First-principles data

Q: What does r2SCAN+U give for Na2AgUCl8 in P2/m?
A: The distance to the next valence band of its spin is 0.10 eV.

Task: estimate the r²SCAN result for Gd$_2$HfS$_5$ in Pnma, orthorhombic.
Answer: distance to the next valence band of its spin 0.15 eV

Q: What does r2SCAN+U+rVV10 give for RbAgCoCl4 in P21/m?
A: The distance to the next valence band of its spin is 0.01 eV.

Task: estimate the r2SCAN+rVV10 result for C$_7$H$_{10}$CuN$_2$O$_6$ in P$\bar{1}$, triclinic.
Answer: distance to the next valence band of its spin 0.00 eV

Q: What does r2SCAN+rVV10 give for Cl$_6$KPuY in P$\bar{3}$1c, trigonal?
A: The distance to the next valence band of its spin is 0.00 eV.

Q: What does r2SCAN+U give for Ba$_3$MnO$_9$Sb$_2$ in C2/c, monoclinic?
A: The distance to the next valence band of its spin is 0.00 eV.

Q: What does r2SCAN+U give for CaMnO3 in P6322?
A: The distance to the next valence band of its spin is 0.34 eV.

Task: estimate the r²SCAN result for La$_4$OSe$_6$V in P6$_3$mc, hexagonal.
Answer: distance to the next valence band of its spin 0.00 eV

Q: What does r2SCAN+U give for Bi$_3$O$_7$W in C2, monoclinic?
A: The distance to the next valence band of its spin is 0.11 eV.

Task: estimate the r2SCAN+U result for AlNiO$_4$Sc in Imma, orthorhombic.
Answer: distance to the next valence band of its spin 0.29 eV

Q: What does r²SCAN give for Ba$_2$CuO$_6$Te in I4/mmm, tetragonal?
A: The distance to the next valence band of its spin is 0.03 eV.

Q: What does r2SCAN+U give for Ce6OsBr10 in P-1?
A: The distance to the next valence band of its spin is 0.20 eV.

Task: estimate the r²SCAN result for K3CeSc2S6 in C2/m.
Answer: distance to the next valence band of its spin 1.95 eV and distance to the valence top of the other spin 1.92 eV

Q: What does r2SCAN+U give for VS3O9 in Cc?
A: The distance to the next valence band of its spin is 0.01 eV.

Q: What does r2SCAN+U give for Mg$_2$O$_6$ScW in P1, triclinic?
A: The distance to the next valence band of its spin is 2.31 eV.

Task: estimate the r2SCAN+rVV10 result for Na$_3$Sr$_2$Te$_6$U in C2/m, monoclinic.
Answer: distance to the next valence band of its spin 0.00 eV

Task: estimate the r2SCAN+U result for Ge$_4$MgO$_{12}$V$_2$ in P1, triclinic.
Answer: distance to the next valence band of its spin 0.08 eV

Task: estimate the r²SCAN result for AgK$_3$O$_9$Pu$_2$ in P$\bar{3}$m1, trigonal.
Answer: distance to the next valence band of its spin 0.00 eV

Task: estimate the r²SCAN result for LaAcCuO4 in I4mm.
Answer: distance to the next valence band of its spin 0.21 eV